DFT results

B3LYP gives rock salt sodium bromide [Fm-3m, cubic] a TD of 210 K. Experimentally, NaBr (Fm-3m) has a Debye temperature of 225 K (cubic, single crystal).
r2SCAN+U gives Sr3La2Co4FeO15 [P1] (remark: metallic, and in good metals electrons carry most of the heat) a TD of 537 K and a κL,min of 1.5 W/m·K.
B3LYP gives Ba [Im-3m] a TD of 99.6 K. In the lab, Ba (Im-3m) shows a Debye temperature of 110 K (bcc).